{"compound": "rhombohedral In3Al2P2Sb3", "space_group": "R3m, no. 160", "system": "-1.5% axial strain in the [1-100] direction", "method": "PET-OMat-S (machine-learned potential)", "softest optical mode frequency at q = 0 (negative if unstable) [1/cm]": 24.20}